DFT results

formula; symmetry; functional; result
Cu2CdSnTe4; Fmm2; PET-MAD-S 1.6+D3(BJ) (machine-learned potential); "cell volume 951.5 Å³; number of atoms in the cell 32"
CsSbTe2; R3m; r2SCAN+D4; "cell volume (hexagonal axes) 472.2 Å³; number of formula units Z 3; volume per atom 39.35 Å³"